Calculated properties

SrCu2BS4 [I-42m] / r2SCAN / unscreened Drude plasma frequency ħω_p 2.16 eV / unscreened plasma energy (minimum over polarisation directions) 2.08 eV / energy of the lowest plasmon mode 17.91 eV / solar absorptivity of the opaque material 76 % / daylight transmission at 10 nm thickness 87 % / width of the photon-energy range with hyperbolic dispersion 0.00 eV